DFT results

crystal  symmetry  system  theory  remark  result
MgZn₆Ga₂  Immm  -  r2SCAN meta-GGA  -  absorption of a small sphere in water (400 to 700 nm) 5.1 μm²/μm³; absorption of a small sphere in water (700 to 1350 nm) 1.3 μm²/μm³
La₂InGa₂  C2/m  -  r2SCAN meta-GGA  -  electrons per atom (filled shells, In 5p) 1.9; band centre from the Fermi level (filled shells, In 5p) -2.88 eV; electrons per atom (filled shells, Ga 4s) 1.1; band centre from the Fermi level (filled shells, Ga 4s) -6.25 eV; electrons per atom (filled shells, Ga 4p) 2.1; band centre from the Fermi level (filled shells, Ga 4p) -2.12 eV
Mg3Rh3Ga2B  P-62m  -  r2SCAN meta-GGA  -  nearest neighbours (Rh–B) 2.27 Å; nearest neighbours (Mg–B) 2.53 Å; nearest neighbours (Rh–Ga) 2.64 Å
anti-Ruddlesden-Popper Sr4Sb2O  I4/mmm  -  r2SCAN meta-GGA  without LO-TO splitting  highest zone-center phonon 303 cm⁻¹
Y₂RuPtC  P4/mmm  -  r2SCAN meta-GGA  -  interband ε2 (0.5 eV) 74; interband ε2 (0.75 eV) 35; interband ε2 (1 eV) 20; interband ε2 (1.25 eV) 20; interband ε2 (1.5 eV) 12; interband ε2 (2 eV) 8.9
NaMgAs  P4/nmm  -  r2SCAN meta-GGA  -  electron effective mass 0.17 electron masses
K(H₂SeO₃)(HSeO₃)  P2₁/c  -  r²SCAN+rVV10 shifted to the HSE06 gap  -  onset of direct absorption at 1 per μm 6.00 eV; theoretical onset above band gap 0.05 eV; onset of direct absorption at 10 per μm 6.09 eV; direct absorption at 589 nm 0.00 per μm; efficiency of an ideal solar cell 0.5 μm thick by direct absorption 0.0 %
SrCoGe2O6  C2/c  -  r²SCAN+U  -  density 5.11 g/cm³; energy above competing phases -5 meV/atom
Nb2Se9  P-1  holes  HSE06 with spin–orbit coupling  -  Seebeck coefficient at 600 K (doping 1e+18 per cm³) 727 μV/K; Seebeck coefficient at 600 K (doping 1e+19 per cm³) 528 μV/K; Seebeck coefficient at 600 K (doping 1e+20 per cm³) 331 μV/K; Seebeck coefficient at 600 K (doping 1e+21 per cm³) 142 μV/K
Sr₂CaP₂  Cmc2₁  for T = 300 K  r²SCAN+rVV10  -  lattice thermal conductivity within one 100 nm grain (a) 1.7 W/(m K); lattice thermal conductivity within one 100 nm grain (b) 1.1 W/(m K); lattice thermal conductivity within one 100 nm grain (c) 1.2 W/(m K)
SrAuSb  P-6m2  -  PET-MAD-S 1.6 (machine-learned potential)  -  shear modulus (Hill average) 29.73 GPa; Young's modulus (Hill average) 74.81 GPa; elastic constant C11 127.1 GPa; elastic constant C12 58.25 GPa; elastic constant C13 20.01 GPa; elastic constant C33 61.06 GPa
Ta₈Tc  I4/mmm  -  r²SCAN+rVV10  -  ratio of the second-greatest to the greatest of the three principal plasma energies 0.70; share of sunlight that a flat surface absorbs 35 %; transmittance of daylight through a film 10 nm thick 25 %; plasmonic quality −ε1/ε2 at 1550 nm 2.11; reflectance at 1550 nm 92 %; contrast of the reflectance between polarisations at 1550 nm 3 points